[r2SCAN] TaMnRh6 in P4/mmm, No. 123 (remark: other calculations of this phase find no net moment): net magnetic moment = 3.78 μB per formula unit
[TPSS] CaRu2Ni3 in P6/mmm, No. 191 (remark: another spin order may be lower): total spin moment per formula unit = 2.81 μB
[PBEsol+U+SOC] GdCo2Ge2 in I4/mmm, No. 139: magnetic moment per formula unit = 0.00 μB
[r2SCAN] CaSc2Au3 in P4/mmm, No. 123: net magnetic moment = 0.00 μB per formula unit
[HSE06+D3] NaBrF4 in I4/mcm, No. 140: net magnetic moment = 0.00 μB/formula unit
[r2SCAN] KGdCu2F8 in I422, No. 97: total magnetic moment = 0.00 μB per formula unit
[r²SCAN+U] Y3VO6 in R-3, No. 148 (remark: the magnetic order is undecided): total spin moment = 2.0 μB/formula unit
[LDA] CoNiAl in F-43m, No. 216 (remark: another spin order may be lower): total magnetic moment = 1.36 μB/formula unit
[PBE] NbCo3B2 in R-3m, No. 166: total spin moment = 0.00 μB per formula unit
[r²SCAN+rVV10] SmBiS3 in P21/m (remark: 4f moments left out): net magnetic moment per formula unit = 0.00 μB
[LDA] USn in R-3m, No. 166 (remark: another spin order may be lower): total spin moment = 1.80 μB/formula unit
[r2SCAN] RaSc2O4 in C2/c, No. 15: magnetic moment = 0.00 μB/formula unit
[r²SCAN+U] LiBa4MnWTeO12 in R3m: magnetic moment = 0.00 μB/formula unit
[r²SCAN+rVV10] Rb3LuBr6 in P21/c, No. 14: magnetic moment per formula unit = 0.00 μB
[PBEsol] Sc5Ir4Sn in P4/m: net moment per formula unit = 0.00 μB
[r²SCAN+rVV10] CrFe3As3 in Cm: net magnetic moment per formula unit = 11.1 μB
[r²SCAN+rVV10] Ca6GeBi2 in P-62m: magnetic moment = 2.00 μB per formula unit
[r2SCAN] Co5Zn in P-3m1, No. 164: net magnetic moment = 9.2 μB per formula unit
[r²SCAN+rVV10] CsRe3Te3 in P63/m (remark: the magnetic order is undecided): magnetic moment = 1.93 μB/formula unit
[r2SCAN] VW2Os in P42/mmc, No. 131: total magnetic moment = 0.00 μB/formula unit
[r2SCAN] Na4CrO4 in P-1, No. 2 (remark: the magnetic order is undecided): net magnetic moment per formula unit = 0.00 μB
[r²SCAN+U] InF3 in R-3c: magnetic moment = 0.00 μB per formula unit
[r2SCAN] Ba2GeSiP4 in Fddd: magnetic moment = 0.00 μB per formula unit
[r2SCAN] SrPdFeP2 in F222, No. 22: total spin moment = 0.00 μB per formula unit